Simulation summary

formula & symmetry & theory & unit-cell volume (hexagonal axes, Z = 3) [Å³] \\
\hline
AlB4N5 & R3m & GFN1-xTB (tight binding) & 208.0 \\